DFT results

crystal & space group & system & functional & remark & result \\
\hline
Ag$_{2}$B$_{2}$Se$_{3}$S & C2 & hole transport & r2SCAN + SOC & - & highest power factor over relaxation time (300 K) 27 ×10¹⁰ W/(m K² s); highest power factor over relaxation time (600 K) 64 ×10¹⁰ W/(m K² s); highest power factor over relaxation time (900 K) 87 ×10¹⁰ W/(m K² s) \\
BiAl2Se4 & P4/nnc, No. 126 & p-type carriers & HSE06 + SOC & - & highest power factor over relaxation time (300 K) 13 ×10¹⁰ W/(m K² s); highest power factor over relaxation time (600 K) 18 ×10¹⁰ W/(m K² s); highest power factor over relaxation time (900 K) 19 ×10¹⁰ W/(m K² s) \\
Sr$_{5}$Ga$_{6}$O$_{14}$ & P2$_{1}$/c & electron carriers & r2SCAN + SOC & - & highest power factor over relaxation time (300 K) 2.5 ×10¹⁰ W/(m K² s); highest power factor over relaxation time (600 K) 7.0 ×10¹⁰ W/(m K² s); highest power factor over relaxation time (900 K) 13 ×10¹⁰ W/(m K² s) \\
BaTa$_{6}$O$_{16}$ & Amm2 & hole transport & r2SCAN + SOC & - & highest power factor over relaxation time (300 K) 7.0 ×10¹⁰ W/(m K² s); highest power factor over relaxation time (600 K) 13 ×10¹⁰ W/(m K² s); highest power factor over relaxation time (900 K) 22 ×10¹⁰ W/(m K² s) \\
dimagnesium silicate (Mg$_{2}$SiO$_{4}$) & Cmc2$_{1}$ & electron carriers & HSE06 + SOC & - & highest power factor over relaxation time (300 K) 2.6 ×10¹⁰ W/(m K² s); highest power factor over relaxation time (600 K) 7.2 ×10¹⁰ W/(m K² s); highest power factor over relaxation time (900 K) 13 ×10¹⁰ W/(m K² s) \\
AlZrSbO$_{6}$ & P4$_{2}$nm & electron carriers & r2SCAN + SOC & - & highest power factor over relaxation time (300 K) 4.8 ×10¹⁰ W/(m K² s); highest power factor over relaxation time (600 K) 15 ×10¹⁰ W/(m K² s); highest power factor over relaxation time (900 K) 27 ×10¹⁰ W/(m K² s) \\
Ba2BiSbO6 & Fm-3m & holes & HSE06 + SOC & - & highest power factor over relaxation time (300 K) 25 ×10¹⁰ W/(m K² s); highest power factor over relaxation time (600 K) 52 ×10¹⁰ W/(m K² s); highest power factor over relaxation time (900 K) 72 ×10¹⁰ W/(m K² s) \\
SrCa$_{5}$Se$_{6}$ & C2/m & hole transport & HSE06 + SOC & - & highest power factor over relaxation time (300 K) 5.7 ×10¹⁰ W/(m K² s); highest power factor over relaxation time (600 K) 15 ×10¹⁰ W/(m K² s); highest power factor over relaxation time (900 K) 28 ×10¹⁰ W/(m K² s) \\
LaZr$_{2}$F$_{11}$ & Ibam & hole transport & r2SCAN + SOC & The holes are so heavy that they may hop rather than move in bands, which the calculation assumes & highest power factor over relaxation time (300 K) 5.5 ×10¹⁰ W/(m K² s); highest power factor over relaxation time (600 K) 7.1 ×10¹⁰ W/(m K² s); highest power factor over relaxation time (900 K) 7.3 ×10¹⁰ W/(m K² s) \\
rock-salt CaSe & Fm-3m & holes & HSE06 + SOC & - & highest power factor over relaxation time (300 K) 5.7 ×10¹⁰ W/(m K² s); highest power factor over relaxation time (600 K) 15 ×10¹⁰ W/(m K² s); highest power factor over relaxation time (900 K) 28 ×10¹⁰ W/(m K² s) \\
AlSiSe3 & P-31m & electrons & r2SCAN + SOC & - & highest power factor over relaxation time (300 K) 17 ×10¹⁰ W/(m K² s); highest power factor over relaxation time (600 K) 52 ×10¹⁰ W/(m K² s); highest power factor over relaxation time (900 K) 85 ×10¹⁰ W/(m K² s) \\
AgGaGeSe$_{4}$ & I$\bar{4}$ & hole transport & r2SCAN + SOC & - & highest power factor over relaxation time (300 K) 37 ×10¹⁰ W/(m K² s); highest power factor over relaxation time (600 K) 49 ×10¹⁰ W/(m K² s); highest power factor over relaxation time (900 K) 51 ×10¹⁰ W/(m K² s) \\
KCd(CO$_{3}$)F & P$\bar{6}$c2 & electron carriers & HSE06 + SOC & - & highest power factor over relaxation time (300 K) 3.1 ×10¹⁰ W/(m K² s); highest power factor over relaxation time (600 K) 8.8 ×10¹⁰ W/(m K² s); highest power factor over relaxation time (900 K) 16 ×10¹⁰ W/(m K² s) \\
spinel zinc thioindate & - & electron carriers & HSE06 + SOC & - & highest power factor over relaxation time (with a coefficient of at least 100 microvolt per K, 300 K) 1.7 ×10¹⁰ W/(m K² s); highest power factor over relaxation time (with a coefficient of at least 100 microvolt per K, 600 K) 21 ×10¹⁰ W/(m K² s) \\
La2Bi2Ti3O12 & Fmm2 & electrons & r2SCAN + SOC & - & highest power factor over relaxation time (300 K) 3.6 ×10¹⁰ W/(m K² s); highest power factor over relaxation time (600 K) 12 ×10¹⁰ W/(m K² s); highest power factor over relaxation time (900 K) 21 ×10¹⁰ W/(m K² s) \\
zircon erbium vanadate & - & hole transport & HSE06 hybrid DFT & - & highest power factor over relaxation time (300 K) 14 ×10¹⁰ W/(m K² s); highest power factor over relaxation time (600 K) 39 ×10¹⁰ W/(m K² s); highest power factor over relaxation time (900 K) 56 ×10¹⁰ W/(m K² s) \\
La$_{11}$Y$_{5}$O$_{24}$ & C2 & hole transport & r2SCAN + SOC & - & highest power factor over relaxation time (300 K) 3.7 ×10¹⁰ W/(m K² s); highest power factor over relaxation time (600 K) 5.5 ×10¹⁰ W/(m K² s); highest power factor over relaxation time (900 K) 6.5 ×10¹⁰ W/(m K² s) \\
GaAlP$_{2}$ & P$\bar{4}$m2 & electron carriers & HSE06 + SOC & - & highest power factor over relaxation time (300 K) 11 ×10¹⁰ W/(m K² s); highest power factor over relaxation time (600 K) 38 ×10¹⁰ W/(m K² s); highest power factor over relaxation time (900 K) 80 ×10¹⁰ W/(m K² s) \\
La3RhO6 & R-3 & holes & HSE06 + SOC & The holes are so heavy that they may hop rather than move in bands, which the calculation assumes & highest power factor over relaxation time (300 K) 2.0 ×10¹⁰ W/(m K² s); highest power factor over relaxation time (600 K) 1.6 ×10¹⁰ W/(m K² s); highest power factor over relaxation time (900 K) 1.9 ×10¹⁰ W/(m K² s) \\
silver thioaluminate (AgAlS$_{2}$) & R$\bar{3}$m & hole transport & r2SCAN + SOC & - & highest power factor over relaxation time (300 K) 24 ×10¹⁰ W/(m K² s); highest power factor over relaxation time (600 K) 55 ×10¹⁰ W/(m K² s); highest power factor over relaxation time (900 K) 94 ×10¹⁰ W/(m K² s) \\
barium zinc pyrovanadate & P21/c & CB electrons & HSE06 + SOC & The electrons are so heavy that they may hop rather than move in bands, which the calculation assumes & highest power factor over relaxation time (300 K) 12 ×10¹⁰ W/(m K² s); highest power factor over relaxation time (600 K) 13 ×10¹⁰ W/(m K² s); highest power factor over relaxation time (900 K) 11 ×10¹⁰ W/(m K² s) \\
TaNbO$_{5}$ & Cc & electron carriers & HSE06 + SOC & - & highest power factor over relaxation time (300 K) 6.6 ×10¹⁰ W/(m K² s); highest power factor over relaxation time (600 K) 16 ×10¹⁰ W/(m K² s); highest power factor over relaxation time (900 K) 22 ×10¹⁰ W/(m K² s) \\
RbBO2 & R-3c & holes & HSE06 + SOC & The holes are so heavy that they may hop rather than move in bands, which the calculation assumes & highest power factor over relaxation time (300 K) 5.3 ×10¹⁰ W/(m K² s); highest power factor over relaxation time (600 K) 5.2 ×10¹⁰ W/(m K² s); highest power factor over relaxation time (900 K) 4.1 ×10¹⁰ W/(m K² s) \\
Ba$_{2}$SrWO$_{6}$ & C2/m & electron carriers & HSE06 + SOC & - & highest power factor over relaxation time (300 K) 12 ×10¹⁰ W/(m K² s); highest power factor over relaxation time (600 K) 34 ×10¹⁰ W/(m K² s); highest power factor over relaxation time (900 K) 48 ×10¹⁰ W/(m K² s) \\